Computed values

Within r2SCAN+rVV10 shifted to the HSE06 gap, Pb4SBr6 [#8] is found to have a refractive index in the long-wavelength limit of 2.43, an ion-clamped dielectric constant of 5.90, an index of refraction at 589 nm of 2.59, a long-wavelength birefringence of 0.060, a birefringence value (Δn) at λ = 589 nm of 0.067 and an Abbe no. of 12.
ordered Mg0.5Cd0.5Se [#122] was studied in r2SCAN and r2SCAN+rVV10 (remark: signs depend on the cell's orientation), where its linear electro-optic coefficient r63 equals -2.54 pm/V and its linear electro-optic coefficient r41 equals -2.22 pm/V.